Computed values

PBEsol+D3(BJ) run on AlInSi (F-43m, no. 216) finished: formation enthalpy = 0.28 eV atom⁻¹
r2SCAN+rVV10 run on Au3OI (R3m) finished: ρ = 11.00 g/cm³, E_coh = 3.06 eV atom⁻¹
r²SCAN run on CaCuLi7 (P4mm, no. 99) finished: formation enthalpy = 0.02 eV atom⁻¹
r2SCAN+U+rVV10 run on Br6ReV (P4_2/m, no. 84) finished: magnetic moment = 0.00 μ_B/atom
r²SCAN run on Fe2MnSi (P4/mmm) finished: formation enthalpy = -0.22 eV atom⁻¹
PBEsol run on ordered GaP0.5Sb0.5 (I-42d, no. 122) finished: elastic Debye temperature θD = 325.5 K
r²SCAN run on V2BeBP (P-6m2) finished: formation enthalpy = -0.67 eV atom⁻¹
r2SCAN+rVV10 run on F3IrTe6 (R-3c, no. 167) finished: magnetic moment = 0.00 μ_B/atom
r²SCAN run on Al5BMg2Pt2 (P4/mbm, no. 127) finished: formation enthalpy = -0.33 eV atom⁻¹
r²SCAN run on thortveitite-type In2Ge2O7 (C2/m) finished: electronic contribution to the dielectric constant from r2SCAN = 3.59
r2SCAN+rVV10 run on ordered CuSe0.25S0.75 (R-3m, no. 166) finished: maximum plasma frequency over all directions = 4.60 eV, range of the plasma energy ħω_p over all directions (highest minus lowest) = 3.21 eV
vdW-DF-cx run on AlGaIn2O6 (R3, no. 146) (remark: doubtful: it includes the strain energy of another functional's geometry) finished: formation enthalpy = -2.14 eV atom⁻¹
PBE run on BaPt2 (P6/mmm, no. 191) finished: magnetic moment = 0.00 μ_B/atom
r2SCAN+U run on V2OF5 (Ima2) finished: ρ = 2.60 g/cm³, signed distance to the hull of all other phases (positive above) = 36 meV atom⁻¹
r²SCAN run on LiMoTc2 (Fm-3m, no. 225) finished: ρ = 8.97 g/cm³, E_coh = 4.71 eV atom⁻¹, DOS at the Fermi level = 1.02 per eV per atom
PBE0@PBE run on orthorhombic barium orthosilicate (Pnma, no. 62) finished: calculated largest gap near EF = 7.395 eV, calculated gap between the highest occupied and lowest unoccupied levels = 7.395 eV